We ran r2SCAN+rVV10 on AgPbSbSe3 [Cm] and found that its cell volume (12 atoms) is 307.3 Å³. We ran PET-OMAD-S (machine-learned potential) on Cu2SnSiP4 [Aem2] and found that its unit-cell volume is 607.4 Å³, its number of atoms in the cell is 32 and its volume per atom is 18.98 Å³. When TlAgV2O6 [C2/c] is calculated with HSE, the unit cell volume is 652.4 Å³ and the number of atoms in the cell is 40. We ran GGA-PBEsol on KNaTa2O6 [Amm2] and found that its unit-cell volume is 250.2 Å³, its number of formula units Z is 2 and its volume per atom is 12.51 Å³. We ran r2SCAN+rVV10 on RuNi3Al4 [P4/mmm] and found that its conventional cell volume is 96.58 Å³ and its number of formula units Z is 1. When PdAu [Pmma] is calculated with DFT-LDA, the unit cell volume (Z = 2) is 62.13 Å³. When GaAs [Cmcm] is calculated with GGA-PBEsol, the unit cell volume (Z = 12) is 460.8 Å³ and the volume per atom is 19.20 Å³. We ran r2SCAN+rVV10 on B8 MgTe and found that its unit cell volume is 104.2 Å³ and its number of atoms in the cell is 4. We ran r²SCAN on Ba2OsC2 [P4_122] and found that its conventional cell volume is 488.4 Å³ and its number of formula units Z is 4. When BaPb2TeO6 [Cm] is calculated with r2SCANh, the unit cell volume (Z = 2) is 320.4 Å³ and the volume per atom is 16.02 Å³. We ran r²SCAN on ZrFe6Ga6 [Immm] and found that its cell volume (Z = 2) is 362.2 Å³ and its volume per atom is 13.93 Å³. When LiTeOF5 [P1] is calculated with r²SCAN, the volume of the conventional unit cell is 103.4 Å³ and the number of formula units Z is 1. We ran r²SCAN on OsAlO4 [P21/c] and found that its cell volume is 118.6 Å³ and its number of formula units Z is 2. When Ti5Ag3 [P-4m2] is calculated with EAM (force field), the unit cell volume is 145.9 Å³, the number of formula units Z is 1 and the volume per atom is 18.24 Å³. When Zr3TiBi2P2 [P3m1] is calculated with PET-OMat-S (machine-learned potential), the conventional cell volume (8 atoms) is 171.1 Å³. We ran GGA-PBEsol on NbW [Cmme] and found that its unit cell volume (8 atoms) is 131.9 Å³ and its volume per atom is 16.48 Å³.